Calculated properties

Calculations on the (111) surface plane of Pd3CaBa2O6 (space group Fmmm) (top layer O, then CaPdO) with r2SCAN yield a position of filled surface states above the valence band edge of 0.56 eV and a scalar surface stress ½ Tr f (positive if tensile) of 0.9 N/m. With r2SCAN, we obtain for the (001) surface of BaLaCuS3 (space group Pnma) (ending in Ba over S) a position of filled surface states above the valence band edge of 0.16 eV and a scalar surface stress ½ Tr f (positive if tensile) of 0.4 N/m. Calculations on the (101) surface of Rb2MoS4 (space group Pnma) (ending in Rb over 2 S, S, Mo, Rb, RbS2 and S) with r²SCAN+rVV10 yield a position of filled surface states above the valence band edge of 0.17 eV and a scalar surface stress ½ Tr f (positive if tensile) of 0.0 N/m. With r²SCAN+rVV10, we obtain for the (001) surface of orthorhombic CsCaI3 (space group Pnma) (ending in 2 I over I) a position of filled surface states above the valence band edge of 0.34 eV and a scalar surface stress ½ Tr f (positive if tensile) of 0.1 N/m. With r2SCAN, we obtain for the (10-12) surface plane of MgSiTeO6 (space group P-31c) (top layer 2 O, then O) a position of filled surface states above the valence band edge of 1.00 eV, a lowest empty surface level below the bottom of the conduction band of 0.79 eV and a scalar surface stress ½ Tr f (positive if tensile) of 0.6 N/m.